{"compound": "BaHgSnSe4", "space_group": "Ama2", "method": "r2SCAN+rVV10", "barium 5p occupation number per atom": 6.0, "VBM-referenced center of mass of the occupied Ba 5p partial DOS [eV]": -12.26, "mercury 5d occupation number per atom": 10, "VBM-referenced center of mass of the occupied Hg 5d partial DOS [eV]": -6.14, "tin 5s occupation number per atom": 1.3, "VBM-referenced center of mass of the occupied Sn 5s partial DOS [eV]": -7.80}
{"compound": "CaPdPtIn2", "space_group": "P4/nmm", "method": "r2SCAN", "palladium 4d occupation number per atom": 9.4, "palladium 4d band centre (filled states only, Fermi level at zero) [eV]": -3.03, "platinum 5d occupation number per atom": 9.2, "platinum 5d band centre (filled states only, Fermi level at zero) [eV]": -3.26, "indium 5s occupation number per atom": 1.3, "indium 5s band centre (filled states only, Fermi level at zero) [eV]": -5.87}